First-principles data

Zr5NbC6 (zirconium niobium carbide) in C2/m; DFT (r2SCAN) (remark: metallic, and in good metals electrons carry most of the heat); κe (Wiedemann–Franz, 300 K) 36 W/(m K); B/G ratio 1.32; vl 8.53 km/s; sound velocity vT (shear mode) 5.24 km/s; mean sound speed 5.78 km/s; Debye temp. 737 K; minimum lattice contribution to the thermal conductivity 1.9 W/(m K)
HfTaB4 in P6/mmm; DFT (r2SCAN) (remark: metallic, and in good metals electrons carry most of the heat); κe (Wiedemann–Franz, 300 K) 110 W/(m K); B/G ratio 1.21; vl 7.14 km/s; sound velocity vT (shear mode) 4.47 km/s; mean sound speed 4.93 km/s; Debye temp. 693 K; minimum lattice contribution to the thermal conductivity 2.0 W/(m K)